Simulation summary

Na2O2 (P-62m) / r²SCAN, harmonic, at constant volume / harmonic heat capacity at 298 K by r2SCAN: 83.6 J/(mol K); vs experiment: heat capacity 89.33 J/(mol K) (298 K)
high-temperature clinoenstatite (MgSiO3) (C2/c) / r²SCAN, harmonic, at constant volume / harmonic heat capacity at 298 K by r2SCAN: 80.5 J/(mol K); vs experiment: MgSiO3 (phase not stated): heat capacity 81.4 J/(mol K) (295.3 K, sample contained 5.6% Mg2SiO4; corrected for free silica)
Ba2CuScO4 (P4/mmm) / r²SCAN, harmonic, at constant volume / harmonic heat capacity at 298 K by r2SCAN: 168.8 J/(mol K)
wurtz-stannite Ag2CdGeS4 / r²SCAN, harmonic, at constant volume / harmonic heat capacity at 298 K by r2SCAN: 183.2 J/(mol K)
Y8Al7SbO24 (P-1) / r²SCAN, harmonic, at constant volume / harmonic heat capacity at 298 K by r2SCAN: 752 J/(mol K)
chalcopyrite AgAlS2 (I-42d) / r²SCAN, harmonic, at constant volume / harmonic heat capacity at 298 K by r2SCAN: 87.6 J/(mol K)
TiVB3 (Cmcm) / r²SCAN, harmonic, at constant volume / harmonic heat capacity at 298 K by r2SCAN: 76.0 J/(mol K)
Ca2HgZnS4 (I-42m), element: Zn / r²SCAN, harmonic, at constant volume / harmonic heat capacity at 298 K by r2SCAN: 184.0 J/(mol K)
Ba2Nb3O9 (P-3m1) / r²SCAN, harmonic, at constant volume / harmonic heat capacity at 298 K by r2SCAN: 281 J/(mol K)
ThTiO4 (I4_1/a) / r²SCAN, harmonic, at constant volume / harmonic heat capacity at 298 K by r2SCAN: 115.8 J/(mol K)
NaAlSe2 (I4/mcm), element: Na / r²SCAN, harmonic, at constant volume / harmonic heat capacity at 298 K by r2SCAN: 92.4 J/(mol K)
Ir2Sn3 (P6_3/mmc) / r²SCAN, harmonic, at constant volume / harmonic heat capacity at 298 K by r2SCAN: 120.5 J/(mol K)
La3Au3Sb4 (I-43d) / r²SCAN, harmonic, at constant volume / harmonic heat capacity at 298 K by r2SCAN: 244 J/(mol K)
LaTiSbO6 (P312) / r²SCAN, harmonic, at constant volume / harmonic heat capacity at 298 K by r2SCAN: 170.1 J/(mol K)
Ca2BiVO6 (Cmc2_1) / r²SCAN, harmonic, at constant volume / harmonic heat capacity at 298 K by r2SCAN: 195 J/(mol K)
LiCa3AlAs2S2 (R3m) / r²SCAN+rVV10, harmonic, at constant volume / harmonic heat capacity at 298 K by r2SCAN: 202.5 J/(mol K)
TaNb2C3 (P6_3/mmc) / r²SCAN, harmonic, at constant volume / harmonic heat capacity at 298 K by r2SCAN: 109.8 J/(mol K)
CaLa2Bi2 (P4/mbm) / r²SCAN, harmonic, at constant volume / harmonic heat capacity at 298 K by r2SCAN: 122.0 J/(mol K)
Nb4N5 (I4/m) / r²SCAN, harmonic, at constant volume / harmonic heat capacity at 298 K by r2SCAN: 167.4 J/(mol K)
CaSn2 (R-3m) / r²SCAN+rVV10, harmonic, at constant volume / harmonic heat capacity at 298 K by r2SCAN: 72.3 J/(mol K)
Ni7Ge4 (Imm2) / r²SCAN, harmonic, at constant volume / harmonic heat capacity at 298 K by r2SCAN: 256 J/(mol K)
AgCuZnSnTe4 (I-4), element: Cu / r²SCAN, harmonic, at constant volume / harmonic heat capacity at 298 K by r2SCAN: 193.6 J/(mol K)
stannite-type Cu2HgSnTe4 / r²SCAN+rVV10, harmonic, at constant volume / harmonic heat capacity at 298 K by r2SCAN: 193.6 J/(mol K)
Pd5CdSb (P4/mmm) / r²SCAN, harmonic, at constant volume / harmonic heat capacity at 298 K by r2SCAN: 168.7 J/(mol K)